DFT results

Ni1.5Mg0.5GeO4 (Fd-3m, No. 227), random mixed crystal | r²SCAN+U | mean sizes of spin moments in atomic spheres (Ni): 1.70 μB | mean sizes of spin moments in atomic spheres (O): 0.05 μB
SrON (I4/mmm, No. 139), random mixed crystal | r2SCAN | mean sizes of spin moments in atomic spheres (N): 0.15 μB